Simulation summary

Q: What does r2SCAN meta-GGA give for tetragonal Ni$_2$TaTi$_3$ (space group P4/mmm, No. 123)?
A: The ρλ along the worst axis is 16.2 ×10⁻¹⁶ Ω m².

Task: estimate the r2SCAN meta-GGA result for hexagonal Pt$_2$Fe (space group P$\bar{6}$2m, No. 189).
Answer: ρλ along the worst axis 19.9 ×10⁻¹⁶ Ω m² and current spin polarisation P 26 %

Task: estimate the r2SCAN meta-GGA result for tetragonal GaIr$_5$Ti$_2$B$_2$ (space group P4/mbm, No. 127).
Answer: ρλ along the worst axis 137 ×10⁻¹⁶ Ω m²

Q: What does r2SCAN meta-GGA give for CaNiSb (space group I41md)?
A: The ρλ along the worst axis is 21.0 ×10⁻¹⁶ Ω m².